Computed values

Formula	Symmetry	Theory	Remark	Result	observed
CaZnCo2F8	Cmmm	r2SCAN+U	-	phonon cutoff frequency 532 1/cm; maximum ωLO(Γ) 532 1/cm; centroid of the phonon DOS 256 1/cm; Debye temperature from the mean phonon frequency 492 K; widest phononic band gap 0 1/cm; ZPE 47.7 meV per atom	-
Li3AlH6	R-3	r²SCAN	-	phonon cutoff frequency 1665 1/cm; centroid of the phonon DOS 745 1/cm; Debye temperature from the mean phonon frequency 1429 K; widest phononic band gap 214 1/cm; ZPE 138.5 meV per atom; mass-specific isochoric heat capacity at 298 K 2.21 kJ/(kg K)	-
RbDy(SO4)2	Pnna	r²SCAN	-	phonon cutoff frequency 1225 1/cm; maximum ωLO(Γ) 1225 1/cm; centroid of the phonon DOS 477 1/cm; Debye temperature from the mean phonon frequency 915 K; widest phononic band gap 322 1/cm; ZPE 88.7 meV per atom	-
NaCuSe	P4/nmm	r²SCAN	-	phonon cutoff frequency 210 1/cm; maximum ωLO(Γ) 204 1/cm; centroid of the phonon DOS 125 1/cm; Debye temperature from the mean phonon frequency 240 K; widest phononic band gap 0 1/cm; ZPE 23.3 meV per atom	-
Ba2NbN3	C2/c	r²SCAN	-	phonon cutoff frequency 900 1/cm; maximum ωLO(Γ) 900 1/cm; centroid of the phonon DOS 281 1/cm; Debye temperature from the mean phonon frequency 539 K; widest phononic band gap 157 1/cm; ZPE 52.3 meV per atom	-
La3CuGeSe7	P63	r2SCAN+rVV10	-	phonon cutoff frequency 305 1/cm; maximum ωLO(Γ) 305 1/cm; centroid of the phonon DOS 138 1/cm; Debye temperature from the mean phonon frequency 264 K; widest phononic band gap 40 1/cm; ZPE 25.6 meV per atom	-
PdF3	P321	r²SCAN	may be too low, without LO-TO splitting	phonon cutoff frequency 571 1/cm	-
α-WB	I41/amd	r²SCAN	-	phonon cutoff frequency 688 1/cm; centroid of the phonon DOS 369 1/cm; Debye temperature from the mean phonon frequency 708 K; widest phononic band gap 254 1/cm; ZPE 68.6 meV per atom; mass-specific isochoric heat capacity at 298 K 0.191 kJ/(kg K)	Debye temperature 391 K (calorimetric, low-temperature specific heat)
BiPtSe	P2_13	r²SCAN	-	phonon cutoff frequency 171 1/cm; centroid of the phonon DOS 113 1/cm; Debye temperature from the mean phonon frequency 218 K; widest phononic band gap 12 1/cm; ZPE 21.1 meV per atom; mass-specific isochoric heat capacity at 298 K 0.151 kJ/(kg K)	-
wurtsalt ZnZrN2	-	r²SCAN	-	phonon cutoff frequency 735 1/cm; maximum ωLO(Γ) 735 1/cm; centroid of the phonon DOS 340 1/cm; Debye temperature from the mean phonon frequency 651 K; widest phononic band gap 60 1/cm; ZPE 63.1 meV per atom	-
SrCaMo2O8	I-4m2	r²SCAN	-	phonon cutoff frequency 953 1/cm; centroid of the phonon DOS 357 1/cm; Debye temperature from the mean phonon frequency 684 K; widest phononic band gap 406 1/cm; ZPE 66.3 meV per atom; mass-specific isochoric heat capacity at 298 K 0.511 kJ/(kg K)	-
CsIn3	I-4m2	r²SCAN	-	phonon cutoff frequency 193 1/cm; maximum ωLO(Γ) 193 1/cm; centroid of the phonon DOS 81 1/cm; Debye temperature from the mean phonon frequency 155 K; widest phononic band gap 15 1/cm; ZPE 15.0 meV per atom	-
Na2B2S5	Pnma	r²SCAN	-	phonon cutoff frequency 982 1/cm; centroid of the phonon DOS 309 1/cm; Debye temperature from the mean phonon frequency 593 K; widest phononic band gap 317 1/cm; ZPE 57.5 meV per atom; mass-specific isochoric heat capacity at 298 K 0.789 kJ/(kg K)	-
Y2ZnS4	Fd-3m	r²SCAN	-	phonon cutoff frequency 352 1/cm; maximum ωLO(Γ) 345 1/cm; centroid of the phonon DOS 194 1/cm; Debye temperature from the mean phonon frequency 372 K; widest phononic band gap 0 1/cm; ZPE 36.0 meV per atom	-
beta-In2S3	-	r²SCAN	-	phonon cutoff frequency 365 1/cm; centroid of the phonon DOS 191 1/cm; Debye temperature from the mean phonon frequency 366 K; widest phononic band gap 7 1/cm; ZPE 35.4 meV per atom; mass-specific isochoric heat capacity at 298 K 0.352 kJ/(kg K)	-
pyrite-type PdAs2	-	r²SCAN	may be too low, without LO-TO splitting	phonon cutoff frequency 279 1/cm	-
La2AgGaS5	Cmc2_1	r²SCAN	-	phonon cutoff frequency 375 1/cm; centroid of the phonon DOS 174 1/cm; Debye temperature from the mean phonon frequency 333 K; widest phononic band gap 0 1/cm; ZPE 32.3 meV per atom; mass-specific isochoric heat capacity at 298 K 0.339 kJ/(kg K)	-
Cs2Ga2As2O	C2/m	r2SCAN+rVV10	-	phonon cutoff frequency 725 1/cm; maximum ωLO(Γ) 725 1/cm; centroid of the phonon DOS 161 1/cm; Debye temperature from the mean phonon frequency 310 K; widest phononic band gap 360 1/cm; ZPE 30.0 meV per atom	-
BaTiGe2O7	C2	r²SCAN	-	phonon cutoff frequency 894 1/cm; maximum ωLO(Γ) 879 1/cm; centroid of the phonon DOS 375 1/cm; Debye temperature from the mean phonon frequency 719 K; widest phononic band gap 78 1/cm; ZPE 69.7 meV per atom	-
cubic BaSi2	-	r²SCAN	may be too low, without LO-TO splitting	phonon cutoff frequency 358 1/cm	-
UVSe3	Pnma	r²SCAN	may be too low, without LO-TO splitting	phonon cutoff frequency 249 1/cm	-
La3MoO6	R-3	r2SCAN+U	-	phonon cutoff frequency 589 1/cm; maximum ωLO(Γ) 566 1/cm; centroid of the phonon DOS 276 1/cm; Debye temperature from the mean phonon frequency 529 K; widest phononic band gap 16 1/cm; ZPE 51.3 meV per atom	-
VSi2	Fddd	r²SCAN	-	phonon cutoff frequency 483 1/cm; centroid of the phonon DOS 311 1/cm; widest phononic band gap 0 1/cm	-
Nb3Cr3C	Fd-3m	r²SCAN	may be too low, without LO-TO splitting	phonon cutoff frequency 677 1/cm	-